[lab-measured] NbAl3 (tetragonal, I4/mmm, Z = 4): unit-cell volume = 253 Å³